Simulation summary

CdAg2O4 (I4_1/a, #88), point defect F_O, assuming phase equilibrium with the bulk decomposition products by r2SCAN with HSE06 band edges (remark: further charges may be stable) → formation energy at the VBM for charge state +1 -0.63 eV, formation energy at the VBM for charge state -1 3.14 eV
Sb2S3 (C2/m, #12), point defect Mg_Sb, 4i, frac. coords. 0.13 0 0.49, growth conditions minimizing the defect's E_form by r2SCAN+rVV10 with HSE06 band edges → formation energy at the VBM for charge state +1 1.25 eV, formation energy at the VBM for charge state -1 1.48 eV
Ge4Se3S (P-1, #2), point defect Hf_Ge, 2i, frac. coords. 0.24 0.62 0.62, growth conditions minimizing the defect's E_form by r2SCAN+rVV10 with HSE06 band edges (remark: further charges may be stable) → formation energy at the VBM for charge state +2 1.48 eV, formation energy at the VBM for charge state +1 2.20 eV
bixbyite In2O3 (Ia-3), B on In's site, site 24d at 0.28 0 0.25, in the growth that favours it most by r2SCAN with HSE06 band edges → formation energy at the VBM for charge state +3 0.18 eV, formation energy at the VBM for charge state +2 0.74 eV, formation energy at the VBM for charge state +1 1.61 eV, formation energy at the VBM for charge state 0 2.69 eV
AlGaN2 (I-42d, #122), point defect Mg_Ga, Δμ at the growth limit of lowest defect ΔHf by r2SCAN with HSE06 band edges (remark: further charges may be stable) → formation energy at the VBM for charge state 0 2.13 eV, formation energy at the VBM for charge state -1 2.96 eV
Ag2HgSiS4 (I-42m), Hg vacancy, in the growth that favours it most by r2SCAN with HSE06 band edges → formation energy at the VBM for charge state +2 1.48 eV, formation energy at the VBM for charge state +1 1.93 eV, formation energy at the VBM for charge state 0 1.77 eV, formation energy at the VBM for charge state -1 2.27 eV, formation energy at the VBM for charge state -2 2.52 eV
Ag4P2S7 (C2/c, #15), point defect O_S, at (0, -0.0, 0.25), Wyckoff 4e, for the growth condition that minimizes the defect's E_f by r2SCAN with HSE06 band edges (remark: further charges may be stable) → formation energy at the VBM for charge state 0 0.07 eV
β-Ga2O3, point defect Fe_Ga, 4i, frac. coords. 0.34 0 0.19, growth conditions minimizing the defect's E_form by r2SCAN with HSE06 band edges → formation energy at the VBM for charge state 0 0.33 eV, formation energy at the VBM for charge state -1 4.33 eV